Computed values

Crystal  Symmetry  Functional  Remark  Result
ilmenite LiNbO₃  -  MACE-MPA-0+D3(BJ) (machine-learned potential)  -  cell volume (hexagonal axes, 30 atoms) 338.7 Å³
RuSbP  Pmn2₁  PBEsol0  -  unit cell volume (Z = 2) 102.6 Å³
HfTaO4  I41md  DFT-PBEsol  -  unit cell volume (Z = 4) 290.3 Å³; volume per atom 12.09 Å³
rock-salt GeSe  Fm-3m  SCAN+rVV10  doubtful: the cell's symmetry or starting geometry may have kept it from a lower structure  cell volume (Z = 4) 175.2 Å³
ScPb  Pnma  DFT-r2SCAN  -  unit cell volume (Z = 4) 201.8 Å³
ZrPtGe  P-6m2  DFT-r2SCAN  -  volume of the unit cell 51.75 Å³; number of formula units Z 1
CsAu2PSe4  I222  r2SCAN+rVV10  -  unit cell volume (Z = 2) 478.1 Å³
TaNi6Cu  P-6m2  r2SCAN+rVV10  -  conventional cell volume (8 atoms) 89.98 Å³; volume per atom 11.25 Å³
delta-AuSn  -  PET-OMat-S (machine-learned potential)  -  unit-cell volume 95.45 Å³; number of atoms in the cell 4
K₃Ce₃PaSe₈  R-3m  r2SCAN+rVV10  -  unit cell volume (hexagonal axes) 1480 Å³; number of formula units Z 3
MgCdPbZnSe4  I-4  PBEsol+U  -  cell volume V 447.8 Å³; number of atoms in the cell 16
In3Ga2P3Sb2  Cm  DFT-PBEsol  -  volume of the conventional unit cell 526.9 Å³; number of formula units Z 2
InAlGa₂P₃As  Pm  MACE-MPA-0+D3(BJ) (machine-learned potential)  -  volume of the conventional unit cell 177.8 Å³; number of atoms in the cell 8
Ag2BaSe2  I4/mmm  DFT-r2SCAN  -  cell volume V (10 atoms) 250.6 Å³
W₃Ge  Pm-3n  SCAN  -  unit cell volume 120.3 Å³; number of atoms in the cell 8
BaNiS2  P4/nmm  DFT-PBEsol  -  unit cell volume 164.9 Å³; number of atoms in the cell 8